First-principles data

- CsNa₃TiO₄ in P1̄: r²SCAN conventional cell volume 595.1 Å³, number of formula units Z 4